Within GGA-PBEsol, HfV2C2 (space group Immm) is found to have a lowest zone-center optical phonon frequency (negative if imaginary) of 157.6 cm-1. Within HSE, C4H3BrN2 (space group P21/c) is found to have a calculated minimum direct band gap of 4.50 eV and a calculated band gap including spin-orbit coupling of 4.50 eV. Within r²SCAN, Sn2Sb2Se5 (space group P-3m1) (carriers: electrons, per-atom: 0.05) is found to have a r2SCAN-calculated critical temperature for superconductivity at an electron doping level of 0.05 per atom of 3.3 K, an anisotropic T_c at a doping of 0.05 electrons per atom (r2SCAN) of 3.5 K, an electron-phonon coupling strength calculated with r2SCAN for 0.05 added electrons per atom of 0.78 and an Allen-Dynes logarithmic average frequency ω_ln for n-type doping of 0.05 carriers per atom, calculated with r2SCAN of 6.8 meV. MoVSe2Te2 (space group P3m1) was studied in v2-sregTM, where its D(E) averaged from about 0.4 eV below to about 0.4 eV above E_F equals 0.242 states/eV per atom, its electron spin polarization in an energy window around E_F equals -27.76 % and its maximum spin magnetic moment on a single atom equals 0.890 μB. Within r2SCAN + SOC, electron carriers in Sn2SiS4 (space group P21/c) is found to have a maximum S²σ/τ at 300 K of 15 ×10¹⁰ W/(m K² s), a maximum S²σ/τ at 600 K of 32 ×10¹⁰ W/(m K² s) and a maximum S²σ/τ at 900 K of 38 ×10¹⁰ W/(m K² s). Sc3ZnAl3Ge2 (space group P31m) was studied in GGA-PBEsol, where its D(E) averaged from about 0.4 eV below to about 0.4 eV above E_F equals 0.468 states/eV per atom. Within r²SCAN, Ta3Ni4Si4 (space group Immm) is found to have a mean imaginary dielectric constant ε₂ due to interband transitions at wavelengths of 800 to 2500 nm of 25. Within r²SCAN, Pt2Ga2O7 (space group Fd-3m) is found to have a formation enthalpy of -1.18 eV/atom.